Crystal  Symmetry  Theory  States at the Fermi level per eV per atom of its element (Ba 5d)  States at the Fermi level per eV per atom of its element (Au 5d)  States at the Fermi level per eV per atom of its element (Al 3p)
Ba2Au7Al12  P-6  r2SCAN meta-GGA  0.40  0.076  0.30